First-principles data

## AlZn2Au2, slab model of the (010) surface, thickness t ≈ 14 Å (ordered-cell indices), Pd substitution at the outermost Au sites
GGA-PBEsol results
remark: doubtful: the cells may differ in a second way, such as a distortion that only some of them made, so their differences needn't come from the stated change
density of electronic states g(E) within roughly 0.2 eV on either side of the Fermi level: 0.315 states/eV per atom

## orthorhombic Mo3W2V3(100) slab (Immm, No. 71), 6.1 Å thick layer
r²SCAN+SOC results
density of electronic states g(E) within roughly 0.2 eV on either side of the Fermi level: 0.919 states/eV per atom

## monoclinic NbTiGe2Si2(100) slab (C2, No. 5), 8.5 Å thick layer
r²SCAN results
density of electronic states g(E) within roughly 0.2 eV on either side of the Fermi level: 0.497 states/eV per atom

## InZnGa6 (P4/mmm)
vdW-DF3-opt1 results
density of electronic states g(E) within roughly 0.2 eV on either side of the Fermi level: 0.358 states/eV per atom